Calculated properties

| Compound | Theory | Remark | Result |
|---|---|---|---|
| Im-3m W(111) on R-3 ZnTiO3(0001) | r2SCAN+rVV10 with HSE06 band edges | this method failed a lab check: a barrier's change between two metals on one substrate | barrier height Φ_Bn 1.07 eV; barrier height Φ_Bp 3.69 eV |
| Pm-3m ZrRu(110) on Fm-3m BaS(100), fit 2 | r2SCAN+rVV10 with HSE06 band edges | this method failed a lab check: a barrier's change between two metals on one substrate | barrier height Φ_Bn 0.0595 eV; barrier height Φ_Bp 3.01 eV |
| ZnO(0001) contacted by TaGe2 | r2SCAN with HSE06 band edges | this method failed its lab check | barrier height Φ_Bn -0.84 eV; barrier height Φ_Bp 3.34 eV |
| monolayer PdSe2 on Rh(111) | r2SCAN+rVV10 with HSE06 band edges | the sheet didn't stay whole; this method failed a lab check: a barrier's change between two contacts, against spectra | barrier height Φ_Bn 1.016 eV; barrier height Φ_Bp 1.229 eV |
| AlP(110) contacted by Os | r2SCAN with HSE06 band edges | this method failed a lab check: a barrier's change between two contacts on one III–V crystal; this method failed a lab check: a barrier's change between two nitrides or other such compounds on Si or Ge | barrier height Φ_Bn 0.43 eV; barrier height Φ_Bp 1.83 eV |
| Pt(110) [Fm-3m]/LaTaO4(100) [P2_1/c] | r2SCAN+rVV10 with HSE06 band edges | this method failed a lab check: a barrier's change between two metals on one substrate | barrier height Φ_Bn 1.42 eV; barrier height Φ_Bp 3.58 eV |
| Ge(111) contacted by TaRu | r2SCAN with HSE06 band edges | this method failed its lab check | barrier height Φ_Bn 0.51 eV; barrier height Φ_Bp 0.14 eV |
| BP(001) contacted by NbC | r2SCAN with HSE06 band edges | this method failed a lab check: a barrier's change between two contacts on one III–V crystal; this method failed a lab check: a barrier's change between two nitrides or other such compounds on Si or Ge | barrier height Φ_Bn 1.44 eV; barrier height Φ_Bp 0.51 eV |
| AlGaAs2(110) contacted by Ca | r2SCAN with HSE06 band edges | this method failed a lab check: a barrier's change between two contacts on one III–V crystal; this method failed a lab check: a barrier's change between two nitrides or other such compounds on Si or Ge | barrier height Φ_Bn 0.455 eV; barrier height Φ_Bp 1.28 eV |
| GdSi on AlN(10-10) | r2SCAN with HSE06 band edges | this method failed its lab check; 4f levels left out | barrier height Φ_Bn 2.49 eV; barrier height Φ_Bp 3.12 eV |
| Gd2BiO2(001) [I4/mmm]/Cu2HgSiTe4(001) [I-42m] | r2SCAN+rVV10 with HSE06 band edges | this method failed a lab check: a barrier's change between two metals on one substrate; 4f levels left out | barrier height Φ_Bn 0.46 eV; barrier height Φ_Bp 0.23 eV |
| MoSi2(001) [I4/mmm]/SiO2(110) [I-42d] | r2SCAN+rVV10 with HSE06 band edges | this method failed a lab check: a barrier's change between two metals on one substrate | barrier height Φ_Bn 3.32 eV; barrier height Φ_Bp 4.51 eV |
| BaF2(111) (fluorite type)–Cr(110) interface | r2SCAN+rVV10 with HSE06 band edges | - | barrier height Φ_Bn 2.46 eV |
| ZnSe(001) contacted by Na | r2SCAN with HSE06 band edges | this method failed a lab check: a barrier's change between two contacts on one III–V crystal; this method failed a lab check: a barrier's change between two nitrides or other such compounds on Si or Ge | barrier height Φ_Bn 0.00868 eV; barrier height Φ_Bp 2.28 eV |
| Pt(001) on La2SiO5(100) (X1 oxyorthosilicate structure) | r2SCAN+rVV10 with HSE06 band edges | - | barrier height Φ_Bn 3.71 eV |
| 4H-SiC(000-1) contacted by PdSn3 | r2SCAN with HSE06 band edges | this method failed its lab check | barrier height Φ_Bn 2.31 eV; barrier height Φ_Bp 0.83 eV |